DFT results

ordered Hf0.5Zr0.5N (P4/mmm); GGA-PBE; unit-cell volume: 47.24 Å³; number of atoms in the cell: 4; volume per atom: 11.81 Å³